DFT results

Crystal & Space group & Theory & Remark & Result \\
\hline
CuSiPS & R3m & PET-OMAD-S (machine-learned potential) & - & unit cell volume (hexagonal axes, Z = 3) 208.9 Å³ \\
V3O7 & Pmmn & r2SCAN+U+rVV10 & - & unit cell volume (Z = 2) 241.2 Å³ \\
SrAl₂ZrO₆ & P4/mmm & AM05 & - & volume of the unit cell (10 atoms) 100.1 Å³ \\
PbB₂Se₄ & I422 & WC & - & volume of the conventional unit cell 300.7 Å³; number of atoms in the cell 14 \\
SnSc₆Te₁₀ & R3̄m & r2SCAN+D3(BJ) & - & volume of the conventional unit cell (hexagonal axes, 51 atoms) 1540 Å³; volume per atom 30.19 Å³ \\
ordered W₀.₂₅Mo₀.₇₅S₂ & P6₃/mmc & GFN1-xTB (tight binding) & doubtful: it relaxed to a cell whose proportions differ from the given one's by over 8% & volume of the conventional unit cell 421.8 Å³; number of atoms in the cell 24 \\
CoNi₄Be₈ & C2/m & r2SCAN & - & unit cell volume 220.2 Å³; number of atoms in the cell 26; volume per atom 8.470 Å³ \\
trigonal Se & - & PET-MAD-S 1.6+D3(BJ) (machine-learned potential) & - & conventional cell volume 82.57 Å³; number of atoms in the cell 3; volume per atom 27.52 Å³ \\